Calculated properties

When n-type conduction in Ba$_{2}$OI$_{2}$ (Ibam, no. 72) is calculated with r2SCAN + SOC, the S at carrier concentration 1e+18 cm⁻³ and T = 600 K is -506 μV K⁻¹, the S at carrier concentration 1e+19 cm⁻³ and T = 600 K is -310 μV K⁻¹ and the S at carrier concentration 1e+20 cm⁻³ and T = 600 K is -132 μV K⁻¹.
We ran DFT-r2SCAN on Ga$_{4}$Al$_{2}$PSb$_{5}$ (P3m1, no. 156) and found that its lowest ω$_{opt}$(Γ) (< 0 if imaginary) is 32.68 1/cm.
We ran DFT-r2SCAN on NaMg$_{4}$V$_{3}$O$_{12}$ (sodium magnesium vanadium oxide) (I$\bar{4}$2d, no. 122) and found that its powder d$_{eff}$ is 0.91 pm/V, its maximum second-order NLO coefficient d for co-polarized fundamental and SH waves is 1.25 pm/V and its Miller δ is 0.062 pm/V.
We ran r2SCAN + SOC on electrons in WTe2 (P-6m2) (remark: The undoped crystal's own electrons and holes change the coefficient by 10 μV/K or more up to 10¹⁹ per cm³ at 900 K, and the second set's often at heavier doping and lower temperature too. Those values hang on the gap, and on giving electrons and holes the same relaxation time. r2SCAN usually makes a gap too narrow) and found that its S at carrier concentration 1e+18 cm⁻³ and T = 900 K is -237 μV K⁻¹, its S at carrier concentration 1e+19 cm⁻³ and T = 900 K is -499 μV K⁻¹, its S at carrier concentration 1e+20 cm⁻³ and T = 900 K is -331 μV K⁻¹ and its S at carrier concentration 1e+21 cm⁻³ and T = 900 K is -147 μV K⁻¹.
When ZrTa(PO$_{4}$)$_{3}$ (R3c, no. 161) is calculated with DFT-r2SCAN, the first moment of the normalized zirconium partial phonon density of states is 242 1/cm, the first moment of the normalized tantalum partial phonon density of states is 187 1/cm, the first moment of the normalized phosphorus partial phonon density of states is 659 1/cm and the first moment of the normalized oxygen partial phonon density of states is 509 1/cm.
We ran WC on Zn$_{4}$SiGeO$_{8}$ (I$\bar{4}$, no. 82) and found that its average electron effective mass is 0.29 m0.
When Rb$_{2}$KTlI$_{4}$ (rubidium potassium thallium iodide) (P2/m, no. 10) (+2.4% strain along [100], no Poisson relaxation) is calculated with DFT-PBEsol, the lowest ω$_{opt}$(Γ) (< 0 if imaginary) is 23.31 1/cm, the mean high-frequency relative permittivity is 3.409 and the long-wavelength refractive index n$_{∞}$ averaged over polarisation directions is 1.847.
When SrPd$_{2}$P$_{2}$ (strontium palladium phosphide) (P4/mmm, no. 123) is calculated with LAK, the average DOS within approximately ±0.2 eV of the Fermi level is 0.331 states/eV per atom.
We ran r2SCAN+rVV10 shifted to the HSE06 gap on BaCaBiI (R-3m) and found that its long-wavelength index of refraction is 2.46, its ion-clamped dielectric constant is 6.05, its n(589 nm) is 2.83, its long-wavelength Δn is 0.044, its Δn at 589 nm is 0.135 and its energy at which direct absorption first reaches 1 per micrometre is 2.48 eV.
When BaSrAuGe$_{2}$Si (Fmmm, no. 69) is calculated with DFT-r2SCAN, the C44 is 29.7 GPa, the C55 is 54.1 GPa and the C66 is 30.5 GPa.
When SnSbTeSe$_{2}$ (P2$_{1}$/m, no. 11) is calculated with r2SCAN+rVV10, the color coordinate L* is 73, the CIE a* is 1, the CIELAB b* (+ yellow, − blue) is -5 and the chroma C* is 5.
When C20H34N4O18U2 (P-1) is calculated with r2SCAN+rVV10, the effective mass of holes at 16° to the ac-plane normal is 36 m0.